Calculated properties

Crystal, Symmetry, Case, Functional, Result
Sr₀.₀₈₃Ca₀.₉₁₇Ta₂O₆, "Pnma, orthorhombic", random mixed crystal, HSE06 hybrid DFT, "conduction band edge near k = (0, 0.25, 0) relative to the VBM 5.35 eV"
CuIn0.25Al0.75Te2, I-42d, random alloy, HSE06 hybrid DFT, "Eg to the CB edge at the BZ-boundary k-point (0.5, 0.5, 0) 2.02 eV; conduction band edge near k = (0.06, 0, 1) relative to the VBM 2.15 eV"
Zr₀.₆₂₅Hf₀.₃₇₅O₂, "P2₁/c, monoclinic", random mixed crystal, HSE06 hybrid DFT, "conduction band edge near k = (0.45, 0, 0.14) relative to the VBM 5.32 eV"